Simulation summary

We ran PBEsol on PtSeTe (P21/m) and found that its smallest interatomic separation is 2.545 Å.

We ran HSE06 on gamma-MnO₂ (C2/m) (remark: not the ground state) and found that its smallest interatomic separation is 1.868 Å.